Simulation summary

crystal	symmetry	theory	result
U2Co2Al	P4/mbm	r2SCAN meta-GGA	interband ε2 at 0.5 eV 111; interband ε2 at 0.75 eV 65; interband ε2 at 1 eV 54; interband ε2 at 1.25 eV 39; interband ε2 at 1.5 eV 39; interband ε2 at 2 eV 33
BaGa2As	Cm	r²SCAN+rVV10	interband ε2 at 0.5 eV 11; interband ε2 at 0.75 eV 7.7; interband ε2 at 1 eV 12; interband ε2 at 1.25 eV 15; interband ε2 at 1.5 eV 18; interband ε2 at 2 eV 18
Sr2Cu2Al	C2/c	r2SCAN meta-GGA	interband ε2 at 0.5 eV 76; interband ε2 at 0.75 eV 50; interband ε2 at 1 eV 30; interband ε2 at 1.25 eV 24; interband ε2 at 1.5 eV 19; interband ε2 at 2 eV 13
TiNiPtAl	F-43m	r2SCAN meta-GGA	interband ε2 at 0.5 eV 35; interband ε2 at 0.75 eV 52; interband ε2 at 1 eV 23; interband ε2 at 1.25 eV 15; interband ε2 at 1.5 eV 18; interband ε2 at 2 eV 16
CaMgAg	P-62m	r2SCAN meta-GGA	interband ε2 at 0.5 eV 88; interband ε2 at 0.75 eV 39; interband ε2 at 1 eV 30; interband ε2 at 1.25 eV 21; interband ε2 at 1.5 eV 11; interband ε2 at 2 eV 5.2
ZrNb2Tc3	P4/mmm	r2SCAN meta-GGA	interband ε2 at 0.5 eV 23; interband ε2 at 0.75 eV 16; interband ε2 at 1 eV 14; interband ε2 at 1.25 eV 18; interband ε2 at 1.5 eV 21; interband ε2 at 2 eV 49
AgAu2Bi	P4/mmm	r2SCAN meta-GGA	interband ε2 at 0.5 eV 57; interband ε2 at 0.75 eV 33; interband ε2 at 1 eV 26; interband ε2 at 1.25 eV 24; interband ε2 at 1.5 eV 23; interband ε2 at 2 eV 19
SrY3S4	Cmmm	r2SCAN meta-GGA	interband ε2 at 0.5 eV 35; interband ε2 at 0.75 eV 10; interband ε2 at 1 eV 3.8; interband ε2 at 1.25 eV 1.9; interband ε2 at 1.5 eV 1.3; interband ε2 at 2 eV 1.0
Cr3B4	Immm	r2SCAN meta-GGA	interband ε2 at 0.5 eV 64; interband ε2 at 0.75 eV 57; interband ε2 at 1 eV 48; interband ε2 at 1.25 eV 34; interband ε2 at 1.5 eV 28; interband ε2 at 2 eV 24
CaYSi3	Cmcm	r2SCAN meta-GGA	interband ε2 at 3 eV 12; interband ε2 at 5 eV 7.9
Zr2CoCuGe2	P3m1	r2SCAN meta-GGA	interband ε2 at 0.5 eV 0.87; interband ε2 at 0.75 eV 9.6; interband ε2 at 1 eV 31; interband ε2 at 1.25 eV 23; interband ε2 at 1.5 eV 24; interband ε2 at 2 eV 26
Ag5In2Ga4	C2/m	r2SCAN meta-GGA	interband ε2 at 0.5 eV 111; interband ε2 at 0.75 eV 80; interband ε2 at 1 eV 70; interband ε2 at 1.25 eV 60; interband ε2 at 1.5 eV 36; interband ε2 at 2 eV 21